First-principles data

C10H8AuCl2N3O3 [C2/c] was studied in r2SCAN+rVV10, where its formation energy per atom equals -0.13 eV/atom. Within r2SCAN+U, LiInNpBr<sub>6</sub> [No. 163] is found to have a formation energy per atom of -1.47 eV/atom. Within hybrid DFT (HSE06), AgNiGaAl [No. 99] is found to have a formation energy per atom of -0.29 eV/atom. Sr4BaTe5 [I4/mmm] was studied in AM05 (remark: doubtful: it includes the strain energy of another functional's geometry), where its formation energy per atom equals -1.70 eV/atom. When TaS2 (hexagonal) is measured, the formation enthalpy is -354 kJ/mol, or -1.223 eV/atom (298 K). Within optB86b-vdW, TaS<sub>2</sub> (tantalum disulphide) [No. 205] (remark: doubtful: it includes the strain energy of another functional's geometry) is found to have a formation energy per atom of -0.80 eV/atom. Within r2SCAN+rVV10, InNpCl<sub>5</sub> [No. 15] is found to have a formation energy per atom of -1.82 eV/atom. Ba<sub>5</sub>Hf<sub>4</sub>S<sub>13</sub> [No. 139] was studied in DFT (LDA) (remark: doubtful: it includes the strain energy of another functional's geometry), where its formation energy per atom equals -2.13 eV/atom. AsSeCl [No. 11] was studied in DFT (LDA), where its formation energy per atom equals -0.52 eV/atom.